PET-OMAD-S (machine-learned potential) gives TiSi (space group P4/mmm) a volume of the conventional unit cell (2 atoms) of 27.98 Å³.
r2SCAN gives ZnLa3O (space group Pm-3m) a volume of the conventional unit cell (Z = 1) of 126.6 Å³.
MS0 predicts that RhSrCl$_{6}$ (space group R$\bar{3}$m) has a volume of the conventional unit cell (hexagonal axes, 24 atoms) of 685.5 Å³.
r2SCAN predicts that body-centered cubic Ag has a volume of the conventional unit cell of 34.98 Å³, a number of atoms in the cell of 2 and a volume per atom of 17.49 Å³.
HSE06 predicts that GaIn$_{2}$RuMg$_{2}$ (space group C2/m) has a volume of the conventional unit cell (Z = 2) of 234.3 Å³ and a volume per atom of 19.52 Å³.
r2SCAN gives Ti$_{2}$Zr$_{2}$N$_{3}$ (space group C2/m) a volume of the conventional unit cell (Z = 2) of 172.3 Å³ and a volume per atom of 12.31 Å³.
PBEsol predicts that Cu$_{2}$GeTe$_{3}$ (space group Cc) has a volume of the conventional unit cell of 628.4 Å³ and a number of atoms in the cell of 24.
SCAN+rVV10 predicts that FeMoV$_{6}$ (space group P4/mmm) has a volume of the conventional unit cell of 103.1 Å³ and a number of atoms in the cell of 8.
r2SCAN+D3(BJ) gives Pd3Ag (space group C2/m) a volume of the conventional unit cell (8 atoms) of 121.1 Å³.
PBEsol predicts that PtCu6Tl (space group P-6m2) has a volume of the conventional unit cell (Z = 1) of 105.3 Å³.
r2SCAN predicts that In$_{3}$AlRh$_{2}$Cu$_{2}$Fe$_{4}$Hf$_{4}$ (space group Fmm2) (remark: doubtful) has a volume of the conventional unit cell of 1011 Å³, a number of formula units Z of 4 and a volume per atom of 15.80 Å³.
PBEsol gives In$_{5}$Hf$_{4}$Mg (space group P4/mmm) a volume of the conventional unit cell (10 atoms) of 210.4 Å³ and a volume per atom of 21.04 Å³.
r2SCAN gives Cu$_{4}$SiP$_{10}$ (space group R3m) a volume of the conventional unit cell (hexagonal axes, 45 atoms) of 749.2 Å³ and a volume per atom of 16.65 Å³.
PBE+U gives Ni$_{6}$Gd$_{3}$Si$_{4}$P$_{2}$ (space group Immm) a volume of the conventional unit cell (Z = 2) of 447.9 Å³ and a volume per atom of 14.93 Å³.
PBEsol predicts that PbSnSr$_{6}$NF (space group F$\bar{4}$3m) has a volume of the conventional unit cell of 1110 Å³ and a number of atoms in the cell of 40.
HSE06+D3 predicts that In4Ga2Te3Se3 (space group Cm) has a volume of the conventional unit cell of 748.9 Å³, a number of formula units Z of 2 and a volume per atom of 31.21 Å³.
SevenNet-l3i5 (machine-learned potential) predicts that NiCoGeSi (space group Pmc2$_{1}$) has a volume of the conventional unit cell (8 atoms) of 101.4 Å³.
r2SCAN predicts that InHgNb$_{3}$Ti$_{3}$ (space group P4mm) has a volume of the conventional unit cell of 146.3 Å³ and a number of formula units Z of 1.
PBE predicts that Re$_{2}$Hf (space group P6$_{3}$/mmc) has a volume of the conventional unit cell of 208.2 Å³ and a number of atoms in the cell of 12.
r2SCAN predicts that SrY2Al9 (space group R-3m) has a volume of the conventional unit cell (hexagonal axes, Z = 3) of 728.3 Å³ and a volume per atom of 20.23 Å³.
SevenNet-l3i5 (machine-learned potential) predicts that ZnSnCdO$_{3}$ (space group P2$_{1}$/m) has a volume of the conventional unit cell (12 atoms) of 176.8 Å³.
r2SCAN+D4 predicts that Mg$_{3}$Hg$_{2}$S$_{4}$Se (space group R3m) has a volume of the conventional unit cell (hexagonal axes) of 732.6 Å³, a number of formula units Z of 3 and a volume per atom of 24.42 Å³.
r2SCAN gives MoLiRbO$_{4}$ (space group Cm) a volume of the conventional unit cell (14 atoms) of 261.1 Å³ and a volume per atom of 18.65 Å³.
PET-OMat-S+D3(BJ) (machine-learned potential) gives AuGaTe3 (space group P-1) a volume of the conventional unit cell of 283.1 Å³ and a number of atoms in the cell of 10.